Calculated properties

1. copper zinc gallium telluride (CuZn2GaTe4) (#121): r²SCAN + spin-orbit coupling (remark: The undoped crystal's own electrons and holes change the coefficient by 10 μV/K or more up to 10¹⁸ per cm³ at 900 K, and the second set's often at heavier doping and lower temperature too. Those values hang on the gap, and on giving electrons and holes the same relaxation time. r2SCAN usually makes a gap too narrow. HSE06 gives these bands a gap of 1.54 eV) intrinsic σ/τ at 600 K 0.00030 ×10¹⁸ per Ω m s, intrinsic σ/τ at 900 K 0.014 ×10¹⁸ per Ω m s